First-principles data

When monoclinic Hg₂Ag₃ intermetallic (C2/m) is calculated with vdW-DF-cx, the lowest optical phonon at the zone centre (negative if imaginary) is 79.40 cm⁻¹.
We ran DFT-HSE06 on tetragonal LaPtSiN (P4/nmm) and found that its lowest optical phonon at the zone centre (negative if imaginary) is 71.52 cm⁻¹.
When rhombohedral gallium aluminum nitride Ga₆AlN₇ (R3m) is calculated with DFT-PBEsol, the lowest optical phonon at the zone centre (negative if imaginary) is 66.57 cm⁻¹, the mean lattice thermal conductivity at 300 K is 121.5 W/(m K), the lattice thermal conductivity across the c axis at 300 K is 138.6 W/(m K), the lattice thermal conductivity along the c axis at 300 K is 87.25 W/(m K) and the mean lattice thermal conductivity at 300 K with a single isotope of each element is 141.2 W/(m K).
When trigonal NbWSi₂C₄ (P3m1) is calculated with PET-OMAD-S (machine-learned potential), the lowest optical phonon at the zone centre (negative if imaginary) is 80.12 cm⁻¹.
When orthorhombic aluminum telluride Al₂Te₅ (Cmc2₁) (+2% biaxial strain in the (001) plane, other dimensions held) is calculated with PET-OMAD-S+D3(BJ) (machine-learned potential), the lowest optical phonon at the zone centre (negative if imaginary) is 24.25 cm⁻¹.
We ran DFT-PBEsol on monoclinic In₂PbBr₂I₂ (C2/m) (+1.6% biaxial strain in the (100) plane) and found that its lowest optical phonon at the zone centre (negative if imaginary) is 25.40 cm⁻¹, its mean electronic relative permittivity is 7.156 and its long-wavelength refractive index (mean over directions) is 2.675.
We ran DFT-HSE06 on rhombohedral vanadium boride VB₂ (R3̄m) (+1.6% uniaxial strain along [0001], other dimensions held) and found that its lowest optical phonon at the zone centre (negative if imaginary) is 280.3 cm⁻¹.
We ran PET-OMat-S (machine-learned potential) on SrLi2SiTe4 (I222) and found that its lowest optical phonon at the zone centre (negative if imaginary) is 42.37 cm⁻¹.
When tetragonal copper mercury oxide Cu₄HgO₅ (I4/m) is calculated with DFT-r2SCAN, the lowest optical phonon at the zone centre (negative if imaginary) is -59.83 cm⁻¹.
When Si (Ia-3) is calculated with Tersoff (force field), the lowest optical phonon at the zone centre (negative if imaginary) is 178.4 cm⁻¹.
We ran DFT-PBEsol on YInO3 (P63/mmc) (on the lattice of LaInO3) and found that its lowest optical phonon at the zone centre (negative if imaginary) is -99.29 cm⁻¹.
When orthorhombic yttrium cobalt ruthenium phosphide Y₂CoRu₃P₄ (C222) (+2% biaxial strain in the (001) plane, other dimensions held) is calculated with DFT-PBEsol, the lowest optical phonon at the zone centre (negative if imaginary) is 92.66 cm⁻¹.
We ran DFT-PBEsol on tetragonal ordered Sn₀.₇₅Ge₀.₂₅O₂ (P4̄m2) (+2% biaxial strain in the (110) plane) and found that its lowest optical phonon at the zone centre (negative if imaginary) is 54.90 cm⁻¹.
When Pt2AgZn (P4/mmm) is calculated with DFT-HSE06, the lowest optical phonon at the zone centre (negative if imaginary) is 73.71 cm⁻¹.
When stannite Cu2ZnGeSe4 (I-42m) (-3.6% uniaxial strain along [100], other dimensions held) is calculated with DFT (LDA), the lowest optical phonon at the zone centre (negative if imaginary) is 55.27 cm⁻¹.
When tetragonal Ta₄Au intermetallic (I4/m) (+2% biaxial strain in the (110) plane, other dimensions held) is calculated with EAM (force field) (remark: doubtful: it relaxed to a cell whose proportions differ from the given one's by over 8%), the lowest optical phonon at the zone centre (negative if imaginary) is 81.89 cm⁻¹.
We ran BEEF-vdW on trigonal B₄P₃Sb (P3m1) (+1% uniaxial strain along [1-100]) (remark: doubtful: the smearing may have much effect on the result) and found that its lowest optical phonon at the zone centre (negative if imaginary) is 106.0 cm⁻¹.
We ran PET-OMAD-S (machine-learned potential) on PdNiSi4 (R-3m) and found that its lowest optical phonon at the zone centre (negative if imaginary) is 62.90 cm⁻¹.
We ran DFT-PBEsol on ZrNi2Al (P63/mmc) and found that its lowest optical phonon at the zone centre (negative if imaginary) is 122.6 cm⁻¹, its resistivity from phonons at 300 K (in the basal plane) is 20.64 μΩ cm, its resistivity from phonons at 300 K (along c) is 24.77 μΩ cm, its electron-phonon coupling constant λ is 0.444 and its electrons' mean free path at 300 K is 5.024 nm.
When monoclinic ordered TiPtS₁.₅Se₂.₅ (Pm) (+1.5% uniaxial strain along [001]) is calculated with r²SCAN+D3(BJ), the lowest optical phonon at the zone centre (negative if imaginary) is -64.15 cm⁻¹.
We ran MACE-MPA-0 (machine-learned potential) on Ga2Al5As2Sb5 (R3m) and found that its lowest optical phonon at the zone centre (negative if imaginary) is 27.56 cm⁻¹.
When orthorhombic Li₂SiS₃ (Cmc2₁) is calculated with r²SCAN+D3(BJ), the lowest optical phonon at the zone centre (negative if imaginary) is 92.83 cm⁻¹, the mean electronic relative permittivity is 4.111 and the long-wavelength refractive index (mean over directions) is 2.027.
We ran DFT-HSE06 on trigonal lithium scandium arsenide Li₃ScAs₂ (P3̄m1) (on the lattice of Li3GdAs2) and found that its lowest optical phonon at the zone centre (negative if imaginary) is 103.8 cm⁻¹.
We ran DFT-HSE06 on tetragonal NbZn₂Ga intermetallic (P4/mmm) and found that its lowest optical phonon at the zone centre (negative if imaginary) is 156.8 cm⁻¹.